We ran GGA-PBEsol on Zr₆MnInBi in P6̄ and found that its density is 8.100 g/cm³, its mean distance to the nearest neighbour is 2.824 Å, its lattice constant a is 7.902 Å, its lattice constant c is 3.510 Å, its mean distance from In to its 11 nearest neighbours is 3.119 Å and its mean distance from Bi to its 11 nearest neighbours is 3.122 Å.

When a-W₀.₅₈Al₀.₂₁Zr₀.₂₁ is calculated with r2SCAN meta-GGA (remark: a learned potential made the glass), the density is 12.406 g/cm³, the mean coordination is 12.463, the mean bond length is 2.926 Å and the formation energy is 0.149 eV/atom.

We ran r²SCAN+rVV10 on melt-quenched amorphous Al₀.₃₉Ba₀.₂₅Zr₀.₂Si₀.₁₆O₁.₅₅₅ (remark: a learned potential made the glass) and found that its density is 4.13 g/cm³.

When Al₂MoO₆ in P4₂/mnm is calculated with r2SCAN meta-GGA, the density is 4.73 g/cm³, the energy above competing phases is 60 meV/atom and the cohesive energy is 6.03 eV/atom.